crystal & space group & method & result \\
\hline
Er2HgSb2 & P4/nmm & r²SCAN & conventional cell volume 279.6 Å³; number of atoms in the cell 10 \\
gallium aluminum nitride GaAlN$_{2}$ & #164 & MACE-MPA-0+D3(BJ) (machine-learned potential) & unit cell volume 83.35 Å³; number of formula units Z 2 \\
Y-Mo-Ru compound Y$_{3}$MoRu$_{4}$ & #123 & HSEsol & unit cell volume (8 atoms) 140.5 Å³ \\
lutetium rhodium boride LuRh$_{3}$B$_{2}$ & #191 & SevenNet-0 (machine-learned potential) & unit cell volume 78.89 Å³; number of atoms in the cell 6 \\
Y5In4Ga & P4/mmm & r²SCAN & volume of the conventional unit cell 257.0 Å³; number of atoms in the cell 10; volume per atom 25.70 Å³ \\
V3GeC & Cmcm & PBEsol & cell volume V 233.8 Å³; number of atoms in the cell 20; volume per atom 11.69 Å³ \\
BaMgF4 & Cmc21 & PBE & unit cell volume (Z = 4) 365.8 Å³ \\
Cd3ZnO4 & Cmmm & r²SCAN & volume of the conventional unit cell 198.1 Å³; number of formula units Z 2 \\
RbMg$_{2}$BO$_{3}$Br$_{2}$ & #155 & r²SCAN & conventional cell volume (hexagonal axes) 652.4 Å³; number of atoms in the cell 27 \\
KSbSe$_{2}$ & #127 & SevenNet-0 (machine-learned potential) & volume of the conventional unit cell (8 atoms) 248.8 Å³ \\
Y-Cu-Zn compound Y$_{2}$Cu$_{3}$Zn & #166 & PBEsol & cell volume V (hexagonal axes) 303.0 Å³; number of formula units Z 3 \\
Ba3InS4Cl & I4/mcm & revTPSS & cell volume V (36 atoms) 1011 Å³ \\
Ba$_{8}$La$_{4}$O$_{11}$N & #25 & r²SCAN & unit cell volume (Z = 1) 474.2 Å³ \\
CaMg$_{2}$PBi & #156 & WC & volume of the unit cell (Z = 1) 127.7 Å³ \\
tetragonal PbTiO$_{3}$ & - & PET-MAD-S 1.6 (machine-learned potential) & cell volume V (5 atoms) 65.36 Å³ \\
nickel iridium selenide NiIr$_{2}$Se$_{4}$ & #12 & PET-OMat-S (machine-learned potential) & cell volume V 262.5 Å³; number of formula units Z 2; volume per atom 18.75 Å³ \\
calcium hafnium oxide Ca$_{4}$Hf$_{3}$O$_{10}$ & #139 & PBEsol & unit cell volume (34 atoms) 461.0 Å³; volume per atom 13.56 Å³ \\
LiInBr2 & P4/mmm & PBE & unit cell volume 323.8 Å³; number of atoms in the cell 12 \\
thulium manganese antimonide Tm$_{12}$Mn$_{5}$Sb & #71 & PBE & cell volume V 863.3 Å³; number of formula units Z 2 \\
Ba-Pd-Cd-Ga compound BaPdCdGa & #160 & PBEsol & volume of the conventional unit cell (hexagonal axes, 12 atoms) 306.5 Å³; volume per atom 25.54 Å³ \\
RbBSe$_{3}$ & #14 & PET-MAD-S 1.6+D3(BJ) (machine-learned potential) & unit-cell volume (20 atoms) 521.4 Å³ \\
rubidium rhodium telluride RbRhTe$_{2}$ & #166 & r²SCAN & volume of the unit cell (hexagonal axes, Z = 3) 354.5 Å³ \\
nickel silicide NiSi$_{2}$ & #164 & SevenNet-l3i5 (machine-learned potential) & unit-cell volume (3 atoms) 39.39 Å³ \\
LaYLu2O6 & P4/mmm & PBEsol & cell volume 145.4 Å³; number of atoms in the cell 10 \\